* InGaAlP3 (P3m1, No. 156): GFN1-xTB (tight binding) unit cell volume 139.2 Å³, number of atoms in the cell 6
* Li6Cu8ZnMo12O48 (P1, No. 1): DFT (r2SCAN) cell volume 915.8 Å³, number of atoms in the cell 75
* CaTi2Te5 (C2/m): DFT (r2SCAN) unit cell volume 4733 Å³, number of atoms in the cell 160
* LaTiBN (P4/nmm, No. 129): DFT (LDA) (remark: doubtful) unit-cell volume 115.1 Å³, number of atoms in the cell 8
* Li3Mg3Pd3Si2P (Imm2, No. 44): DFT (r2SCAN) volume of the unit cell 341.8 Å³, number of formula units Z 2
* InAlS3 (R3c, No. 161): SevenNet-0 (machine-learned potential) conventional cell volume (hexagonal axes, 30 atoms) 595.0 Å³
* GdBi2O4Cl (P4/mmm, No. 123): PBE0 unit cell volume 135.9 Å³, number of formula units Z 1
* Ni21Sb2P6 (Fm-3m, No. 225): DFT (r2SCAN) cell volume (Z = 4) 1337 Å³, volume per atom 11.53 Å³
* zirconium diselenide (Pnma, No. 62): SevenNet-l3i5 (machine-learned potential) unit cell volume (Z = 4) 256.6 Å³, volume per atom 21.38 Å³
* Mn6ZnGe6 (P6/mmm): DFT (r2SCAN) unit cell volume 187.8 Å³, number of atoms in the cell 13
* Lu3Sc3Al2N (Fmm2, No. 42): hybrid DFT (HSE06) volume of the conventional unit cell 758.2 Å³, number of formula units Z 4, volume per atom 21.06 Å³
* BaLa2In2S7 (Pbam, No. 55): DFT (r2SCAN) cell volume V 596.9 Å³, number of formula units Z 2